r²SCAN+U predicts that Tl2CoGeO6 (space group R3, no. 146) has an energy above hull of 47 meV/atom, a density of 9.22 g/cm³ and a formation energy with spin-orbit coupling of -1.228 eV/atom.